orthorhombic TaPd₅Pt₆ in Immm, no. 71 by r²SCAN -> resistivity × MFP, worst axis 12.1 ×10⁻¹⁶ Ω m²
tetragonal Fe₂PtNi₉ in P4/mmm, no. 123 by MACE-MPA-0 (machine-learned potential) (remark: without LO-TO splitting) -> highest phonon wavenumber at q = 0 (without LO–TO splitting) 257 cm^-1
hexagonal BaCo₂Si in P6₃/mmc, no. 194, -3.6% equibiaxial strain in (0001), other strain components zero by PBEsol+DMFT -> maximum long-time d-shell magnetic moment in the paramagnetic phase 0.337 μB, largest equal-time local magnetic moment of any d shell 1.362 μB, quasiparticle mass renormalisation 1.569
monoclinic BaPb₂Br₅Cl in Cm, no. 8 by PBEsol -> static k value 15
ZnO/Mg0.125Cd0.0625Zn0.8125O on GaN(10−10) by HSE06+SOC (remark: this method failed a lab check: barrier for holes) -> valence band offset Ev(first layer) − Ev(second layer) 0.061 eV
tetragonal ordered PdAl₀.₅Ga₀.₅ in P4/mmm, no. 123, SL with (m, n) = (1, 1) by LDA -> B0 178 GPa
columbite-type magnesium metavanadate by HSE06 -> calculated band gap Eg 3.6 eV
trigonal tricalcium dinitride (Ca₃N₂) in P3̄m1, no. 164 by r²SCAN (remark: without LO-TO splitting) -> highest phonon wavenumber at q = 0 (without LO–TO splitting) 418 cm^-1
triclinic CdCl₂·H₂O in P1̄, no. 2 by HSE06+D3 -> formation enthalpy -1.2 eV atom⁻¹; vs measured: CdCl2(H2O) (Pnma): formation enthalpy -164.13 kcal/mol (298 K)
orthorhombic Sr₂GdO₄ in Pbam, no. 55 by r²SCAN -> μ_Gd 6.69 μB
cubic ZnS (110)/tetragonal BaTiO₃ (100) interface by r2SCAN+rVV10 with HSE06 band edges -> valence band offset Ev(film) − Ev(substrate) 1.33 eV, conduction band offset Ec(film) − Ec(substrate) 1.45 eV
monoclinic K₃Sb₂ in C2/c, no. 15 by r2SCAN+rVV10 -> electronic density of states at the Fermi level N(EF) 0.78 per eV per atom
trigonal C₉H₁₆O in P3₁, no. 144 by r2SCAN+rVV10 -> main component Vzz of the EFG tensor at O -16.0 ×10²¹ V/m², ηQ(O) 0.90, absolute value of eQV_zz/h at the oxygen nucleus 9.91 MHz, max. NQR freq. (O) 2.67 MHz
tetragonal La₂YSnO in P4/mmm, no. 123 by r²SCAN -> interband contribution to ε2 at 0.5 eV 45, interband contribution to ε2 at 0.75 eV 42, interband contribution to ε2 at 1 eV 28, interband contribution to ε2 at 1.25 eV 23, interband contribution to ε2 at 1.5 eV 13, interband contribution to ε2 at 2 eV 11
two-layer pseudowollastonite (monocalcium silicate) by r²SCAN -> elastic stiffness C44 68.6 GPa, elastic stiffness C55 71.9 GPa, elastic stiffness C66 47.5 GPa, elastic stiffness C15 -3.9 GPa, elastic stiffness C25 -3.0 GPa, elastic stiffness C35 5.6 GPa
monoclinic CaMg₃Zn₃ in P2₁/m, no. 11 by r²SCAN -> hyperbolic window width 0.00 eV, mean imaginary part of the interband dielectric function from 800 to 2500 nm 52
cubic ZrFeIrIn in F4̄3m, no. 216 by r²SCAN -> cohesive energy 5.37 eV atom⁻¹, volumetric mass density 11.17 g cm⁻³, ΔHf (incl. SOC) -0.399 eV atom⁻¹
quadruple perovskite LaCu₃Cr₄O₁₂ by r2SCAN+U -> volume per atom 10 Å³/atom
hexagonal Cs₅CuP₂ in P6₃/mmc, no. 194 by r2SCAN+SOC -> VB spin splitting 0.00 meV, linear spin-splitting coefficient for holes 0.00 eV Å, CB spin splitting 0.00 meV, spin-splitting parameter α of the conduction band 0.00 eV Å
Ca2SnS3 in P-3m1 by r2SCAN shifted to the HSE06 gap -> long-wavelength index of refraction 2.59, clamped-ion dielectric permittivity ε(∞) 6.73, RI at 589 nm 2.82, double refraction at long wavelengths 0.028, Δn at 589 nm 0.046, optical absorption edge at 1 μm⁻¹ (direct transitions only) 2.68 eV
orthorhombic Sr₄PSe₂ in Cmcm, no. 63 by r2SCAN+rVV10 -> main component Vzz of the EFG tensor at P 3.99 ×10²¹ V/m², ηQ(P) 0.83, main component Vzz of the EFG tensor at Se 1.21 ×10²¹ V/m², ηQ(Se) 0.27
tetragonal Ag₂CuGaSe₄ in I4̄, no. 82 by r²SCAN -> λ at the reflectance dip 580 nm, reflectance at the local minimum of the reflection spectrum 3 %
tetragonal CuAlGeTe₄ in I4̄, no. 82 by HSE06+SOC -> thermopower of the undoped material at 300 K assuming DOS-proportional scattering 263 μV K⁻¹, thermopower of the undoped material at 600 K assuming DOS-proportional scattering -60 μV K⁻¹, thermopower of the undoped material at 900 K assuming DOS-proportional scattering -106 μV K⁻¹
orthorhombic Sr₂ScAs₂ in Ibam, no. 72 by r2SCAN+rVV10 -> volume per atom 29 Å³/atom
rhombohedral LiLaTi₂O₆ in R3, no. 146 by HSE06+BSE (remark: doubtful) -> EB of the lowest-lying direct exciton 0.537 eV, optical gap (lowest bright exciton) 4.016 eV, index of refraction n at a wavelength of 589 nm accounting for electron-hole attraction 2.464
monoclinic Au₂In₂S₃Te in C2, no. 5 by LDA -> calculated band gap Eg 0.6 eV
AgMnSe2 in P3m1 by r²SCAN -> volume per atom 22 Å³/atom
glassy (In₂O₃)₀.₄₃₉(ZnO)₀.₃₄₅(WO₃)₀.₂₁₆ by r2SCAN+rVV10 (remark: a learned potential made the glass) -> harmonic lattice specific heat CV at 100 K 0.172 J/(g K), harmonic lattice specific heat CV at 150 K 0.244 J/(g K), harmonic lattice specific heat CV at 200 K 0.298 J/(g K), harmonic lattice specific heat CV at 250 K 0.337 J/(g K), harmonic lattice specific heat CV at 300 K 0.366 J/(g K), harmonic lattice specific heat CV at 400 K 0.402 J/(g K)
cubic Rb₂PdF₆ in Fm3̄m, no. 225, S on the F site (SF) by r2SCAN with HSE06 band edges -> emission linewidth at 300 K for hole capture by the -1 charge state 0.44 eV
Y3RhO in Cmcm by r²SCAN -> incompressibility K 95.8 GPa
tetragonal copper zinc silicon selenide (Cu₂ZnSiSe₄) in I4̄, no. 82, holes by HSE06+SOC -> largest ratio of power factor to scattering time at 300 K 12 ×10¹⁰ W/(m K² s), largest ratio of power factor to scattering time at 600 K 40 ×10¹⁰ W/(m K² s), largest ratio of power factor to scattering time at 900 K 66 ×10¹⁰ W/(m K² s)
Mg3BiSb in P3m1 by r2SCAN and r2SCAN+rVV10 (remark: signs depend on the cell's orientation) -> electronic contribution to the Pockels coefficient r33 -0.05 pm/V, electronic contribution to the Pockels coefficient r51 0.18 pm/V, electronic contribution to the Pockels coefficient r13 0.20 pm/V, electronic contribution to the Pockels coefficient r22 0.13 pm/V